## Cs3Au2Br7 (I4/mmm)
r²SCAN+rVV10 results
color coordinate L*: 37
CIELAB a*: 13
color parameter b*: -5
CIELAB chroma C*: 14

## ErAu3Al7 (R-3c)
r2SCAN meta-GGA results
color coordinate L*: 81
CIELAB a*: 0.00
color parameter b*: 0.00
CIELAB chroma C*: 0.00

## NpOsPN (P4/nmm)
r2SCAN meta-GGA results
color coordinate L*: 70
CIELAB a*: 5
color parameter b*: 6
CIELAB chroma C*: 8

## PrIrIn5 (P4/mmm)
r2SCAN meta-GGA results
color coordinate L*: 79
CIELAB a*: 1
color parameter b*: 1
CIELAB chroma C*: 1

## MgPd5Si2 (Immm)
r2SCAN meta-GGA results
color coordinate L*: 80
CIELAB a*: -1
color parameter b*: 0.00
CIELAB chroma C*: 1

## ErMn12 (I-4m2)
r2SCAN meta-GGA results
color coordinate L*: 74
CIELAB a*: 2
color parameter b*: 0.00
CIELAB chroma C*: 2

## ZrPdAgIn (F-43m)
r2SCAN meta-GGA results
color coordinate L*: 70
CIELAB a*: -2
color parameter b*: 3
CIELAB chroma C*: 4

## LaCuSi3 (Cmmm)
r2SCAN meta-GGA results
color coordinate L*: 79
CIELAB a*: 1
color parameter b*: 2
CIELAB chroma C*: 2

## Pd4Au (Immm)
r2SCAN meta-GGA results
color coordinate L*: 85
CIELAB a*: 1
color parameter b*: 4
CIELAB chroma C*: 4

## NbV2C2 (R-3m)
r2SCAN meta-GGA results
color coordinate L*: 79
CIELAB a*: 2
color parameter b*: 2
CIELAB chroma C*: 3

## ZrWMo14 (Cmmm)
r2SCAN meta-GGA results
color coordinate L*: 82
CIELAB a*: 0.00
color parameter b*: 0.00
CIELAB chroma C*: 0.00

## Mg2TiRh3 (P4/mmm)
r2SCAN meta-GGA results
color coordinate L*: 75
CIELAB a*: 2
color parameter b*: 0.00
CIELAB chroma C*: 2

## Ti3Ir (Immm)
r2SCAN meta-GGA results
color coordinate L*: 81
CIELAB a*: 0.00
color parameter b*: 7
CIELAB chroma C*: 7

## Nb2InC (R-3m)
r2SCAN meta-GGA results
color coordinate L*: 75
CIELAB a*: 2
color parameter b*: -3
CIELAB chroma C*: 3

## NiCr2S4 (Fd-3m)
r2SCAN meta-GGA results
color coordinate L*: 63
CIELAB a*: -3
color parameter b*: -1
CIELAB chroma C*: 3

## PrAu2Al2 (P4/nmm)
r2SCAN meta-GGA results
color coordinate L*: 75
CIELAB a*: 6
color parameter b*: 6
CIELAB chroma C*: 9

## Sc6SbS4 (Cmcm)
r2SCAN meta-GGA results
color coordinate L*: 77
CIELAB a*: -1
color parameter b*: 23
CIELAB chroma C*: 23

## Ca3Au9Zn2 (Immm)
r2SCAN meta-GGA results
color coordinate L*: 85
CIELAB a*: -2
color parameter b*: 7
CIELAB chroma C*: 8

## SrLaPt (P4/mmm)
r2SCAN meta-GGA results
color coordinate L*: 82
CIELAB a*: -8
color parameter b*: 29
CIELAB chroma C*: 30

## Sr2CuZn4Ge3 (P-4m2)
r2SCAN meta-GGA results
color coordinate L*: 76
CIELAB a*: -1
color parameter b*: 0.00
CIELAB chroma C*: 1

## TiV3N4 (Pm-3m)
r2SCAN meta-GGA results
color coordinate L*: 79
CIELAB a*: 2
color parameter b*: 10
CIELAB chroma C*: 10

## YPd6Cu (P4/mmm)
r2SCAN meta-GGA results
color coordinate L*: 75
CIELAB a*: 5
color parameter b*: -7
CIELAB chroma C*: 9

## NiSiAsP2 (Cm)
r2SCAN meta-GGA results
color coordinate L*: 73
CIELAB a*: -1
color parameter b*: 1
CIELAB chroma C*: 1

## NbPtSe4 (Cm)
r²SCAN+rVV10 results
color coordinate L*: 67
CIELAB a*: 4
color parameter b*: -5
CIELAB chroma C*: 6

## ZrNbCu2Sn4 (P4mm)
r2SCAN meta-GGA results
color coordinate L*: 79
CIELAB a*: -2
color parameter b*: 3
CIELAB chroma C*: 4

## TaNbSn (I4mm)
r2SCAN meta-GGA results
color coordinate L*: 77
CIELAB a*: 0.00
color parameter b*: 3
CIELAB chroma C*: 3

## La3NiPt2ZnSn2 (Amm2)
r2SCAN meta-GGA results
color coordinate L*: 76
CIELAB a*: 4
color parameter b*: 5
CIELAB chroma C*: 6

## Mg2Pd4SnSb (R-3m)
r2SCAN meta-GGA results
color coordinate L*: 62
CIELAB a*: -1
color parameter b*: -15
CIELAB chroma C*: 15

## BaFeAl3 (Pm-3m)
r2SCAN meta-GGA results
color coordinate L*: 77
CIELAB a*: -5
color parameter b*: 5
CIELAB chroma C*: 7

## Rh3B2 (Fdd2)
r2SCAN meta-GGA results
color coordinate L*: 77
CIELAB a*: 2
color parameter b*: 4
CIELAB chroma C*: 4

## TaCr2 (Fd-3m)
r2SCAN meta-GGA results
color coordinate L*: 85
CIELAB a*: -1
color parameter b*: 0.00
CIELAB chroma C*: 1

## YRh2Zn4 (P42/mnm)
r2SCAN meta-GGA results
color coordinate L*: 82
CIELAB a*: 1
color parameter b*: 2
CIELAB chroma C*: 2